Task: estimate the r²SCAN result for VCo$_{2}$Rh in P4/mmm.
Answer: mean spins with what they induce (V) 1.09 μB and mean spins with what they induce (Co) 1.46 μB

Q: What does r²SCAN give for BaFe$_{2}$Se$_{4}$ in I4/m?
A: The mean spins with what they induce (Fe) is 3.98 μB.

Task: estimate the r²SCAN result for CoPa$_{2}$S$_{6}$ in P2$_{1}$/c.
Answer: mean spins with what they induce (Co) 1 μB

Q: What does r²SCAN+U give for cobalt sulphate (CoSO$_{4}$) in Pmn2$_{1}$?
A: The mean spins with what they induce (Co) is 3 μB.

Q: What does r²SCAN+U give for KMn(PO$_{4}$)$_{2}$ in P$\bar{1}$?
A: The mean spins with what they induce (Mn) is 2 μB.

Task: estimate the r²SCAN+U+rVV10 result for potassium tetrachlorocobaltate(II) (K$_{2}$CoCl$_{4}$) in P2$_{1}$/m.
Answer: mean spins with what they induce (Co) 3 μB

Q: What does r²SCAN give for ScTi$_{2}$W in P4/mmm?
A: The mean spins with what they induce (Sc) is 0.82 μB and the mean spins with what they induce (Ti) is 0.37 μB.

Q: What does r²SCAN+U give for CeZrMoO$_{6}$ in P4$_{2}$nm?
A: The mean spins with what they induce (Mo) is 2 μB.